Simulation summary

According to r2SCAN+U, Sr₃La₂Co₄FeO₁₅ in #1 has a mean Bader atomic volume of strontium of 15.0 Å^3, a mean Bader atomic volume of lanthanum of 17.1 Å^3, a mean Bader atomic volume of cobalt of 6.9 Å^3, a mean Bader atomic volume of iron of 6.8 Å^3 and a mean Bader atomic volume of oxygen of 11.4 Å^3.
At the r2SCAN+rVV10 level, Ba₂S in #136 shows a mean Bader atomic volume of barium of 46.0 Å^3 and a mean Bader atomic volume of sulfur of 36.8 Å^3.
At the r2SCAN meta-GGA level, Cr₃AlC in #221 shows a mean Bader atomic volume of chromium of 12.2 Å^3, a mean Bader atomic volume of aluminum of 14.0 Å^3 and a mean Bader atomic volume of carbon of 10.7 Å^3.
At the r2SCAN meta-GGA level, CsRhS₂ in #166 shows a mean Bader atomic volume of cesium of 30.7 Å^3, a mean Bader atomic volume of rhodium of 15.5 Å^3 and a mean Bader atomic volume of sulfur of 21.8 Å^3.
According to r2SCAN meta-GGA, BaZn₄ in #139 has a mean Bader atomic volume of barium of 27.1 Å^3 and a mean Bader atomic volume of zinc of 20.8 Å^3.
At the r2SCAN meta-GGA level, ScTiCo₄ in #216 shows a mean Bader atomic volume of scandium of 10.2 Å^3, a mean Bader atomic volume of titanium of 11.0 Å^3 and a mean Bader atomic volume of cobalt of 14.3 Å^3.
According to r2SCAN+rVV10, FrLiMnS2 in I-4m2 has a mean Bader atomic volume of francium of 38.6 Å^3, a mean Bader atomic volume of lithium of 3.3 Å^3, a mean Bader atomic volume of manganese of 13.8 Å^3 and a mean Bader atomic volume of sulfur of 32.5 Å^3.
At the r2SCAN meta-GGA level, MgPd₆Cu in #123 shows a mean Bader atomic volume of magnesium of 5.3 Å^3, a mean Bader atomic volume of palladium of 16.8 Å^3 and a mean Bader atomic volume of copper of 11.2 Å^3.
At the r2SCAN+rVV10 level, Ba6SbP2Cl3 in C2/m shows a mean Bader atomic volume of barium of 30.3 Å^3, a mean Bader atomic volume of antimony of 55.0 Å^3, a mean Bader atomic volume of phosphorus of 44.3 Å^3 and a mean Bader atomic volume of chlorine of 37.0 Å^3.
According to r2SCAN meta-GGA, Na₃In₃GeO₈ in #166 has a mean Bader atomic volume of sodium of 8.1 Å^3, a mean Bader atomic volume of indium of 12.1 Å^3, a mean Bader atomic volume of germanium of 6.5 Å^3 and a mean Bader atomic volume of oxygen of 15.1 Å^3.
According to r2SCAN meta-GGA, Hf₂Ni₄ZnIn in #164 has a mean Bader atomic volume of hafnium of 13.9 Å^3, a mean Bader atomic volume of nickel of 15.0 Å^3, a mean Bader atomic volume of zinc of 13.9 Å^3 and a mean Bader atomic volume of indium of 17.5 Å^3.
At the r2SCAN meta-GGA level, BaInAl in #12 shows a mean Bader atomic volume of barium of 29.2 Å^3, a mean Bader atomic volume of indium of 34.0 Å^3 and a mean Bader atomic volume of aluminum of 26.6 Å^3.